At the r²SCAN level, Au1 Ba2 In3 [Cm] shows a unit cell volume of 373.7 Å³ and a number of atoms in the cell of 12.
At the r²SCAN level, Ru1 Ta7 [I4/mmm] shows a unit cell volume (Z = 2) of 277.3 Å³ and a volume per atom of 17.33 Å³.